Calculated properties

With Boltzmann equation in the hybrid HSE06, we obtain for MgAl$_{2}$GeN$_{4}$ (I$\bar{4}$2m, no. 121) a share of the lattice thermal conductivity that is tunnelling between modes at 300 K by the Boltzmann equation in HSE06 of 0.24 %, a ratio of the best direction's lattice thermal conductivity to the worst's at 300 K by the Boltzmann equation in HSE06 of 1.04, a lattice thermal conductivity in its worst direction at 300 K by the Boltzmann equation in HSE06 of 90.46 W/(m K), a mean width of the phonons, as a share of their frequency, at 300 K by the Boltzmann equation in HSE06 of 0.26 % and a mean lattice thermal conductivity in HSE06 at 300 K of 92.9 W/(m K).
With r²SCAN, we obtain for Y$_{2}$Pd$_{6}$B (R$\bar{3}$m, no. 166) an interband ε2 (3 eV) of 17 and an interband ε2 (5 eV) of 8.7.
With r2SCAN + spin-orbit coupling, we obtain for CrMnFe$_{2}$N (P4/mmm, no. 123) an orbital moments (spins along a, N) of 0.001 μB.
Calculations on MgPdAs (P4/nmm, no. 129) with r²SCAN yield a volume of 17.7 Å³/atom.
Calculations on CuGa2AsSe2 (Cmc21) with r²SCAN yield an energy above hull of 99 meV/atom, a cohesive energy of 3.35 eV/atom and a density of 5.36 g/cm³.
Calculations on C$_{4}$Cl$_{3}$CoO$_{4}$Ge (R3, no. 146) (constrained to the C$_{4}$Cl$_{3}$CoO$_{4}$Sn lattice) with r2SCAN+D3(BJ) yield a mean electron effective mass of 2.78 m_e.
Calculations on pyrite-type SiN$_{2}$ with r²SCAN yield a net magnetic moment of 0.00 μB/atom.
Calculations on Al$_{3}$SbO$_{7}$ (R3m, no. 160) with evGW@r2SCAN yield a calculated smallest direct gap of 5.590 eV.